According to SevenNet-0 (machine-learned potential), ordered CuAl0.5Ga0.5Se2 (#164) has a conventional cell volume (8 atoms) of 184.8 Å³ and a volume per atom of 23.10 Å³. At the optB88-vdW level, HfAuAl intermetallic (#216) shows a unit cell volume of 246.4 Å³ and a number of atoms in the cell of 12. According to SCAN, reidite (zirconium silicate) (#88) has a volume of the conventional unit cell of 235.9 Å³ and a number of formula units Z of 4. At the r²SCAN level, ScMg2Ag3 (P4/mmm) shows a unit cell volume of 112.3 Å³ and a number of formula units Z of 1. According to MACE-MPA-0 (machine-learned potential), MnMoCS (#187) has a unit-cell volume of 96.64 Å³, a number of atoms in the cell of 8 and a volume per atom of 12.08 Å³. At the PBEsol level, ZrSiGe2 (Cm) shows a unit cell volume (24 atoms) of 474.0 Å³. At the PBE level, ZnCdTe2 (R3m) shows a conventional cell volume (hexagonal axes) of 787.9 Å³ and a number of formula units Z of 6. According to PET-MAD-S 1.6 (machine-learned potential), B3AlN4 (P3m1) has a unit cell volume of 56.14 Å³ and a number of atoms in the cell of 8. At the r²SCAN level, Ga2C (P21/m) shows a volume of the conventional unit cell of 826.6 Å³ and a number of formula units Z of 16. At the r²SCAN+SOC level, rubidium lithium iridium iodide (Rb2LiIrI6) (#164) shows a unit cell volume (Z = 1) of 394.4 Å³. According to r²SCAN+D3(BJ)-ATM+SOC, ordered MoS1.25Se0.5Te0.25 (#6) has a unit-cell volume (12 atoms) of 238.9 Å³ and a volume per atom of 19.91 Å³. At the r²SCAN level, Ag2ZnSiTeS3 (#8) shows a volume of the unit cell (Z = 2) of 363.4 Å³ and a volume per atom of 22.71 Å³. According to LDA, GaAl5P3As3 (#156) has a cell volume (12 atoms) of 253.2 Å³. At the r²SCAN+D4 level, Mg2Si (Fm-3m) shows a volume of the unit cell of 251.0 Å³ and a number of formula units Z of 4. At the r²SCAN level, Ti (Fm-3m) shows a conventional cell volume of 70.48 Å³ and a number of atoms in the cell of 4. According to r²SCAN, LaFeGa3 intermetallic (#221) has a conventional cell volume (Z = 1) of 98.45 Å³ and a volume per atom of 19.69 Å³. According to PET-MAD-S 1.6 (machine-learned potential), CaSn intermetallic (#63) has a conventional cell volume of 242.9 Å³, a number of atoms in the cell of 8 and a volume per atom of 30.37 Å³. According to WC, yttrium bismuth oxide (YBiO3) (#148) has a volume of the unit cell (hexagonal axes, 30 atoms) of 463.4 Å³. According to HSE06, LiCaFeF6 (P-31c) has a unit cell volume of 225.7 Å³, a number of formula units Z of 2 and a volume per atom of 12.54 Å³. At the PET-OMAD-S (machine-learned potential) level, cubic perovskite rubidium tantalate shows a volume of the conventional unit cell of 65.11 Å³ and a number of atoms in the cell of 5. At the PBE+D3(BJ) level, cadmium metastannate (#62) shows a cell volume V of 251.9 Å³, a number of atoms in the cell of 20 and a volume per atom of 12.59 Å³. At the PBE level, titanium dioxide-B shows a unit cell volume (Z = 8) of 291.9 Å³. According to r²SCAN, Co2Cr3O12 (R-3) has a conventional cell volume (hexagonal axes, 102 atoms) of 1339 Å³. According to HSE06, ordered SiMo0.5W0.5O5 (#2) has a conventional cell volume (14 atoms) of 178.8 Å³ and a volume per atom of 12.77 Å³. At the RPBE level, indium arsenide (#205) shows a cell volume (16 atoms) of 456.2 Å³. According to r²SCAN+rVV10, cesium telluride (CsTe4) (#14) has a volume of the unit cell (20 atoms) of 810.4 Å³. At the EAM (force field) level, Co3Pt6CuNi2 intermetallic (#12) shows a volume of the conventional unit cell (Z = 2) of 307.5 Å³. At the PET-MAD-S 1.6 (machine-learned potential) level, LaAlTeSe (#6) shows a conventional cell volume of 335.0 Å³, a number of formula units Z of 3 and a volume per atom of 27.92 Å³. At the PET-OMat-S (machine-learned potential) level, γ-copper(I) iodide (#216) shows a volume of the conventional unit cell of 222.8 Å³ and a number of formula units Z of 4. According to PET-OMAD-S+D3(BJ) (machine-learned potential), boron monoselenide (#166) has a cell volume V (hexagonal axes) of 181.6 Å³ and a number of formula units Z of 6. At the r²SCAN+U level, lithium iron fluoride (LiFe2F6) (#5) shows a volume of the conventional unit cell (Z = 2) of 195.1 Å³. At the LDA level, alpha-MgH2 (P42/mnm) shows a conventional cell volume (6 atoms) of 58.25 Å³.